Crystal; Method; Computed energy gap of the bottom layer [eV]; Computed energy gap of the top layer [eV]
ZrSe2/ZrS2 vdW heterojunction; HSE06 with r2SCAN's spin-orbit shift; 1.981; 1.075
In2Se3-oct/BiI3 vdW heterojunction; HSE06 with r2SCAN's spin-orbit shift; 2.16; 1.50